Cu₃Ag (P4/mmm); r2SCAN meta-GGA; resistivity at 300 K (a) 2.4 μΩ cm; resistivity at 300 K (c) 2.5 μΩ cm
ScMn₂Si₂ (I4/mmm); GGA-PBEsol; resistivity at 300 K (a) 30 μΩ cm; resistivity at 300 K (c) 32 μΩ cm
ScPtGe (Pnma); PBEsol+SOC; resistivity at 300 K (a) 50 μΩ cm; resistivity at 300 K (b) 26 μΩ cm; resistivity at 300 K (c) 59 μΩ cm
SrAg2InGa (Imm2); r2SCAN meta-GGA; resistivity at 300 K (a) 23 μΩ cm; resistivity at 300 K (b) 18 μΩ cm; resistivity at 300 K (c) 18 μΩ cm